Simulation summary

K2Tl2SeS3 (Fmm2) was studied in DFT-LDA, where its unit-cell volume equals 797.4 Å³ and its number of formula units Z equals 4. Within r2SCAN+U, NbMoO2F4 (I4/m) is found to have a conventional cell volume of 251.7 Å³ and a number of atoms in the cell of 16. Cs₂K₂TeSe (Imma) was studied in DFT (PBEsol), where its cell volume equals 1007 Å³, its number of formula units Z equals 4 and its volume per atom equals 41.95 Å³. Within DFT (r2SCAN), Ba₃Pt (R3̄) is found to have a cell volume V (hexagonal axes) of 1253 Å³ and a number of formula units Z of 6. Within r2SCAN+rVV10, SrCaSc₂Sb₂O₂ (Pmm2) is found to have a unit cell volume (8 atoms) of 193.5 Å³ and a volume per atom of 24.19 Å³. Ca₂Cu₂HfS₅ (C2/m) was studied in DFT (r2SCAN), where its unit cell volume (Z = 2) equals 386.0 Å³ and its volume per atom equals 19.30 Å³. Within r2SCAN+D3(BJ), N (Immm) is found to have a cell volume of 77.85 Å³, a number of atoms in the cell of 4 and a volume per atom of 19.46 Å³. Within PET-OMAD-S (machine-learned potential), SrRh₂Bi₂ (P2₁/m) is found to have a volume of the conventional unit cell of 236.4 Å³ and a number of atoms in the cell of 10. chalcopyrite AgInTe₂ was studied in DFT (r2SCAN), where its cell volume V equals 546.9 Å³ and its number of formula units Z equals 4. Within DFT (PBEsol), ordered CdS₀.₂₅Se₀.₇₅ (I4̄2m) is found to have a cell volume (16 atoms) of 435.6 Å³ and a volume per atom of 27.22 Å³. MgZn3Si4N8 (P1) was studied in DFT (PBE), where its unit cell volume equals 170.1 Å³, its number of formula units Z equals 1 and its volume per atom equals 10.63 Å³. Cs₂AgYCl₆ (Fm3̄m) was studied in AM05, where its cell volume (40 atoms) equals 1222 Å³.